Calculated properties

| formula | space group | functional | formation energy [eV per atom] |
|---|---|---|---|
| sulvanite Cu₃VS₄ | - | r²SCAN | -0.72 |
| α-zirconium nitride chloride | Pmmn | r2SCAN+rVV10 | -2.13 |
| tetragonal germanium | P4₃2₁2 | r²SCAN | 0.18 |
| tetragonal BaGeF₄ | P4/mmm | MS1 | -2.81 |